Ni10Si3O16 in R-3m
functional: harmonic phonons (r²SCAN, with PBEsol+U's Born charges)
r2SCAN wavenumber of the lowest Γ-point optical phonon (negative when imaginary): 136 cm^-1
ω_max(Γ) (r2SCAN, no LO-TO splitting): 869 cm^-1
r2SCAN frequency of the softest cell-doubling mode (imaginary shown as negative): 72 cm^-1
r2SCAN imaginary soft-mode frequency (most negative value, 0 if none): 0 cm^-1
ω_max (r2SCAN): 929 cm^-1
average phonon frequency ⟨ω⟩ calculated with r2SCAN: 405 cm^-1

β-Sr2SiO4
functional: r²SCAN, harmonic
r2SCAN wavenumber of the lowest Γ-point optical phonon (negative when imaginary): 71 cm^-1
ω_max(Γ) (r2SCAN, no LO-TO splitting): 970 cm^-1
r2SCAN frequency of the softest cell-doubling mode (imaginary shown as negative): 44 cm^-1
r2SCAN imaginary soft-mode frequency (most negative value, 0 if none): 0 cm^-1
ω_max (r2SCAN): 1025 cm^-1
average phonon frequency ⟨ω⟩ calculated with r2SCAN: 374 cm^-1

Ag1 B8 Hf2 In5 O24 in R-3, rhombohedral
functional: r²SCAN, harmonic
r2SCAN wavenumber of the lowest Γ-point optical phonon (negative when imaginary): 38 cm^-1
ω_max(Γ) (r2SCAN, no LO-TO splitting): 1264 cm^-1
r2SCAN frequency of the softest cell-doubling mode (imaginary shown as negative): 17 cm^-1
r2SCAN imaginary soft-mode frequency (most negative value, 0 if none): 0 cm^-1
ω_max (r2SCAN): 1392 cm^-1
average phonon frequency ⟨ω⟩ calculated with r2SCAN: 517 cm^-1

MoCoSi (molybdenum cobalt silicide) in Pnma, orthorhombic
functional: r²SCAN, harmonic
r2SCAN wavenumber of the lowest Γ-point optical phonon (negative when imaginary): 143 cm^-1
ω_max(Γ) (r2SCAN, no LO-TO splitting): 449 cm^-1
r2SCAN frequency of the softest cell-doubling mode (imaginary shown as negative): 92 cm^-1
r2SCAN imaginary soft-mode frequency (most negative value, 0 if none): 0 cm^-1
ω_max (r2SCAN): 451 cm^-1
average phonon frequency ⟨ω⟩ calculated with r2SCAN: 266 cm^-1

YAlO3 (yttrium aluminum oxide) in R-3c, rhombohedral
functional: r²SCAN, harmonic
r2SCAN wavenumber of the lowest Γ-point optical phonon (negative when imaginary): 33 cm^-1
ω_max(Γ) (r2SCAN, no LO-TO splitting): 780 cm^-1
r2SCAN frequency of the softest cell-doubling mode (imaginary shown as negative): 57 cm^-1
r2SCAN imaginary soft-mode frequency (most negative value, 0 if none): 0 cm^-1
ω_max (r2SCAN): 790 cm^-1
average phonon frequency ⟨ω⟩ calculated with r2SCAN: 401 cm^-1

Ac2O3 in C2/m
functional: r²SCAN, harmonic
r2SCAN wavenumber of the lowest Γ-point optical phonon (negative when imaginary): 13 cm^-1
ω_max(Γ) (r2SCAN, no LO-TO splitting): 522 cm^-1
r2SCAN frequency of the softest cell-doubling mode (imaginary shown as negative): 11 cm^-1
r2SCAN imaginary soft-mode frequency (most negative value, 0 if none): 0 cm^-1
ω_max (r2SCAN): 537 cm^-1
average phonon frequency ⟨ω⟩ calculated with r2SCAN: 232 cm^-1